Computed values

At the DFT-r2SCAN level, La2HfCo9 (R-3m) shows a density of states at the Fermi level with spin-orbit coupling of 0.92 per eV per atom and an atomization energy per atom with SOC of 4.58 eV atom⁻¹.

According to DFT-r2SCAN, ZrW2Mn9 (R-3m) has a density of states at the Fermi level with spin-orbit coupling of 0.89 per eV per atom and an atomization energy per atom with SOC of 4.04 eV atom⁻¹.

According to DFT-r2SCAN, Rh3AuZn4 (Pmmm) has a density of states at the Fermi level with spin-orbit coupling of 0.29 per eV per atom.

At the DFT-r2SCAN level, V4InSnC2 (P-6m2) shows a density of states at the Fermi level with spin-orbit coupling of 0.66 per eV per atom.

At the DFT-r2SCAN level, Ba8Bi6O21 (P-1) shows a density of states at the Fermi level with spin-orbit coupling of 0.11 per eV per atom.

According to DFT-r2SCAN, Y3Ag2Au (P4/mmm) has a density of states at the Fermi level with spin-orbit coupling of 0.53 per eV per atom.

According to DFT-r2SCAN, Sr2Rh4Bi3 (Cmce) has a density of states at the Fermi level with spin-orbit coupling of 0.63 per eV per atom.

According to DFT-r2SCAN, Ba2MgAu4Zn3 (P-4m2) has a density of states at the Fermi level with spin-orbit coupling of 0.40 per eV per atom.

According to DFT-r2SCAN, Zr4CuAu (P4/mmm) has a density of states at the Fermi level with spin-orbit coupling of 0.60 per eV per atom.

According to r2SCAN+rVV10, La6RuBi2 (P-62m) has a density of states at the Fermi level with spin-orbit coupling of 0.77 per eV per atom.

At the DFT-r2SCAN level, ZrTaRu2Si2 (Pm) shows a density of states at the Fermi level with spin-orbit coupling of 0.45 per eV per atom and an atomization energy per atom with SOC of 6.60 eV atom⁻¹.

At the DFT-r2SCAN level, MgAu2Zn (Fm-3m) shows a density of states at the Fermi level with spin-orbit coupling of 0.24 per eV per atom.

At the DFT-r2SCAN level, Hf3Ga (Pm-3m) shows a density of states at the Fermi level with spin-orbit coupling of 0.75 per eV per atom.

At the DFT-r2SCAN level, AgCuPtO4 (C2/m) shows a density of states at the Fermi level with spin-orbit coupling of 0.18 per eV per atom.

According to DFT-r2SCAN, Mg4Ir2In5 (P2/m) has a density of states at the Fermi level with spin-orbit coupling of 0.38 per eV per atom.

At the DFT-r2SCAN level, Ba8Au3In2 (Cmmm) shows a density of states at the Fermi level with spin-orbit coupling of 0.86 per eV per atom.

At the r2SCAN+rVV10 level, Au2SnTe3 (C2/m) shows a density of states at the Fermi level with spin-orbit coupling of 0.44 per eV per atom.

At the DFT-r2SCAN level, Pt6SnTe2 (I4mm) shows a density of states at the Fermi level with spin-orbit coupling of 0.36 per eV per atom.

At the DFT-r2SCAN level, IrAuZn2 (P4/mmm) shows a density of states at the Fermi level with spin-orbit coupling of 0.21 per eV per atom.

According to DFT-r2SCAN, HfRu3Ga2 (P-3m1) has a density of states at the Fermi level with spin-orbit coupling of 0.59 per eV per atom.

At the DFT-r2SCAN level, SrIrPtAl2 (P4/nmm) shows a density of states at the Fermi level with spin-orbit coupling of 0.37 per eV per atom.

At the DFT-r2SCAN level, MgHf3P4 (P2/c) shows a density of states at the Fermi level with spin-orbit coupling of 0.33 per eV per atom and an atomization energy per atom with SOC of 5.39 eV atom⁻¹.

At the DFT-r2SCAN level, BaGaSn (P63/mmc) shows a density of states at the Fermi level with spin-orbit coupling of 0.44 per eV per atom.

At the DFT-r2SCAN level, Y2Co2SnSiC (Cm) shows a density of states at the Fermi level with spin-orbit coupling of 0.50 per eV per atom.

At the DFT-r2SCAN level, TaNb5Ru6 (Cmmm) shows a density of states at the Fermi level with spin-orbit coupling of 0.88 per eV per atom and an atomization energy per atom with SOC of 6.59 eV atom⁻¹.

At the DFT-r2SCAN level, AgAu6Sb (Fmmm) shows a density of states at the Fermi level with spin-orbit coupling of 0.28 per eV per atom.

At the DFT-r2SCAN level, Pt2SnSb (P-6m2) shows a density of states at the Fermi level with spin-orbit coupling of 0.36 per eV per atom.

At the DFT-r2SCAN level, CaEuPb2 (P4/mmm) shows a density of states at the Fermi level with spin-orbit coupling of 0.42 per eV per atom.

According to r2SCAN+rVV10, Ho4Sb3 (I-43d) has a density of states at the Fermi level with spin-orbit coupling of 0.92 per eV per atom.

According to DFT-r2SCAN, CrV2Te4 (C2/m) has a density of states at the Fermi level with spin-orbit coupling of 0.39 per eV per atom.

According to DFT-r2SCAN, ZrRhPtCu (Pmmm) has a density of states at the Fermi level with spin-orbit coupling of 0.18 per eV per atom and an atomization energy per atom with SOC of 5.76 eV atom⁻¹.

According to DFT-r2SCAN, Y2AuAs (Cmcm) has a density of states at the Fermi level with spin-orbit coupling of 0.39 per eV per atom.